First-principles data

A nearest-neighbor F_i–Ga_Si pair in zinc blende Si0.5Ge0.5 in F-43m (modeled as an ordered alloy) was studied in DFT-HSE06 (remark: Ga_Si–F_i can rearrange into a lower defect), where its metastable transition level above valence band (-1/-2) equals 0.27 eV and its metastable transition level below conduction band (-1/-2) equals 0.82 eV.
Within DFT-PBEsol, Ti3MoGa2 in P4/mmm is found to have an energy of formation of -0.43 eV/atom.
Within DFT-HSE06, Na2CoV2O4F6·2H2O in P21/c is found to have a sizes of the largest moments within atomic spheres (Co) of 2.62 μB.
Within r2SCAN+U, the thallium magnesium vanadium fluoride Tl2MgV3F12 in C2/m is found to have an energy of formation of -3.02 eV/atom.
the cesium scandium gallium sulfide Cs2ScGaS4 in Fddd was studied in r2SCAN+rVV10, where its field gradient Vzz (Cs) equals 7.78 ×10²¹ V/m², its field gradient's asymmetry (Cs) equals 0.52, its quadrupole coupling size (Cs) equals 0.645 MHz, its highest NQR line (Cs) equals 0.134 MHz, its field gradient Vzz (Sc) equals -1.82 ×10²¹ V/m² and its field gradient's asymmetry (Sc) equals 0.51.
Bi2Te3-type indium sesquitelluride (+1.2% uniaxial deformation along [0001]) was studied in HSE06+D3(BJ), where its lowest optical phonon at the zone centre (negative if imaginary) equals -36.48 cm⁻¹.
MgIrPdZn intermetallic in Pmmm was studied in DFT-r2SCAN, where its states at the Fermi level per eV per atom of its element (Ir 5d) equals 0.43, its states at the Fermi level per eV per atom of its element (Pd 4d) equals 0.14 and its states at the Fermi level per eV per atom of its element (Zn 3d) equals 0.014.
Sc3Co2Ga4 intermetallic in C2/m was studied in DFT-r2SCAN, where its shear modulus equals 53.0 GPa, its Young's modulus equals 133 GPa, its Poisson ratio equals 0.26, its density equals 5.80 g/cm³, its hydrostatic bulk modulus equals 89.9 GPa and its universal anisotropy index equals 0.76.
A (10-11) slab of magnesium iron nickel arsenide Mg2Fe6Ni6As7 in P-6 was studied in DFT-r2SCAN, where its surface energy equals 1.09 J/m2.
the strontium cerium tin oxide Sr2CeSnO6 in P21/c was studied in r2SCAN shifted to the HSE06 gap, where its refractive index at long wavelengths equals 1.95, its electronic permittivity equals 3.80, its refractive index at 589 nm equals 1.99, its birefringence at long wavelengths equals 0.013, its birefringence at 589 nm equals 0.014 and its Abbe number equals 32.
Within r2SCAN+rVV10 with HSE06 band edges, a PdCu3(100)/triclinic HfZrO4(001) [baddeleyite (001)] stack (remark: this method failed a lab check: a barrier's change between two metals on one substrate) is found to have an electron barrier of 1.52 eV and a hole barrier of 3.85 eV.
Within DFT-HSE06, Ho4N2S3 in C2/m (remark: 4f levels left out) is found to have a calculated least direct gap of 2.35 eV.
Within r2SCAN+rVV10, the strontium bismuth copper telluride SrBiCuTe3 in P21/m is found to have an elastic constant (C46) of 0.9 GPa.
the silver copper fluoride Ag2CuF6 in P21/c was studied in DFT-r2SCAN, where its mean phonon frequency (Ag) equals 140 cm-1, its mean phonon frequency (Cu) equals 227 cm-1 and its mean phonon frequency (F) equals 258 cm-1.
Within r2SCAN + SOC, HfFeIr in Imma is found to have a spin magnetisation of 0.65 T.
Within DFT-r2SCAN, ordered In0.5Al0.5Te(1 1 0) surface in I4/mcm is found to have a surface energy of 0.13 J/m2.
Within r2SCAN+rVV10, TaAs2(20-1) on top of Sr2ZnN2(110) is found to have a shortest distance across of 2.02 Å and an interface dipole of 3.07 eV.
A nearest-neighbor H_i–V_Sc pair in cubic scandium sesquioxide in Ia-3 was studied in DFT-HSE06, where its net spin moment (charge 0) equals 0 μB, its net spin moment (charge -2) equals 0 μB and its net spin moment (charge -4) equals 0 μB.
Within r2SCAN and r2SCAN+rVV10, HgCd3Te4 in I-42m (remark: signs depend on the cell's orientation) is found to have an ions' part of the Pockels coefficient (r63) of 1.86 pm/V and an ions' part of the Pockels coefficient (r41) of 1.70 pm/V.
NaLi3B2F10 in C2/m was studied in PET-OMat-S (machine-learned potential), where its lowest optical phonon at the zone centre (negative if imaginary) equals -105.8 cm⁻¹.
Within DFT-r2SCAN, the lanthanum yttrium scandium oxide La3YSc4O12 in Pm is found to have an elastic constant (C11) of 293 GPa, an elastic constant (C12) of 115 GPa, an elastic constant (C13) of 125 GPa, an elastic constant (C22) of 261 GPa, an elastic constant (C23) of 110 GPa and an elastic constant (C33) of 277 GPa.
Within optB88-vdW, a Li_Ti center in ordered Zr0.5Ti0.5Se2 in P2/m (1/4 substitution) (remark: doubtful: it includes the strain energy of another functional's geometry) is found to have a substitution energy of 2.81 eV.
Within r2SCAN with HSE06 band edges, Al on Zn's site in Zn2Si2As3P in C2 is found to have a transition level above valence band (+1/0) of 1.76 eV and a transition level below conduction band (+1/0) of 0.03 eV.
Within r2SCAN+rVV10 with HSE06 band edges, a S_Cd center in ordered CdSe0.75S0.25 in Pmn21 (2a site (0, 0.83, 0.48), most favorable growth conditions for the defect) (remark: further charges may be stable) is found to have a formation energy with Fermi level at valence band top (charge +2) of 1.55 eV, a formation energy with Fermi level at valence band top (charge +1) of 1.65 eV, a formation energy with Fermi level at valence band top (charge 0) of 2.15 eV, a formation energy with Fermi level at valence band top (charge -1) of 3.67 eV and a formation energy with Fermi level at valence band top (charge -2) of 4.99 eV.